A Ti–Zr defect pair (Ti_Al–Zr_Al) in AlN (aluminum nitride) was studied in HSE06 (remark: another spin is within 0.1 eV), where its net spin moment (charge -1) equals 1 μB.

Mg on Hf's site next to Mg on Hf's site in monoclinic HfO2 (P21/c) was studied in HSE06 (remark: the host may rearrange around Mg_Hf–Mg_Hf(+1); a lower state of Mg_Hf–Mg_Hf(+1) may be missing), where its net spin moment (charge +1) equals 1 μB.